compound	space group	method	remark	formation energy from the elements [eV/atom]
TiNiAl2	Cmcm	r2SCAN+rVV10	-	-0.54
ordered Ga₀.₂Al₀.₈Sb	R3m, No. 160	AM05	doubtful: it includes the strain energy of another functional's geometry	-0.09